Computed values

According to r²SCAN, NaRbO (P4/nmm) has a unit-cell volume (6 atoms) of 106.6 Å³.